## InS (Pnnm), element: In
PBEsol, harmonic, at constant volume results
harmonic C_v(298 K) from PBEsol: 46.6 J/(mol K)
observed: heat capacity = 11.502 cal/(mol K) (298 K)

## Hg3Tl4 (I-43d)
PBEsol, quasi-harmonic to first order, at constant pressure, with the electrons' part, if any results
C_p at 300 K (PBEsol): 188.3 J/(mol K)

## ReGaBeO6 (No. 4)
a learned potential, harmonic, on a structure that the potential relaxed and DFT didn't results
upper-to-lower edge frequency ratio of the lowest phonon band gap (machine-learning potential, 1 if no gap): 1.06
ZPE (MLIP): 83.6 meV per atom
vibrational contribution to the entropy at T = 298 K (ML potential): 173.7 J/(mol K)

## AuTbSi (No. 186)
PBEsol, harmonic results
PBEsol vibrational entropy S_vib at 298 K: 118.5 J/(mol K)
lowest cell-doubling zone-boundary phonon frequency from PBEsol (imaginary frequencies given as negative): 29 cm^-1
highest Γ-point phonon frequency without LO-TO splitting (PBEsol): 311 cm^-1
mean vibrational frequency calculated with the PBEsol functional: 150 cm^-1
phonon zero-point energy (ZPE) with the PBEsol functional: 27.9 meV per atom
PBEsol first phonon gap edge ratio (upper/lower, 1 if gapless): 1.08

## PtSrSb (No. 109)
a learned potential, harmonic, at constant volume, on a structure that the potential relaxed and DFT didn't results
lattice specific heat C_v at 298 K (harmonic phonons, ML potential): 72.6 J/(mol K)

## Sn7In (No. 215)
r²SCAN, quasi-harmonic to first order, at constant pressure, with the electrons' part, if any results
heat capacity at constant pressure at 300 K (r2SCAN): 196.0 J/(mol K)

## CsCl-type TlCa
PBEsol results
mean coefficient of linear thermal expansion at T = 300 K: 20.05 10⁻⁶/K
Grüneisen parameter at 300 K: 1.526
heat capacity at 300 K under constant pressure: 50.74 J/(mol K)
entropy at 298.15 K: 95.78 J/(mol K)

## GaAlTeO6 (P42nm), temperature: 300
PET-OMAD, anharmonic (SCPH), at 300 K, on a structure that the potential relaxed and DFT didn't results
MLIP-based SCPH volume V at T = 300 K: 10.45 Å³/atom
lattice vibrational entropy at T = 300 K (SCPH, ML force field): 137.7 J/(mol K)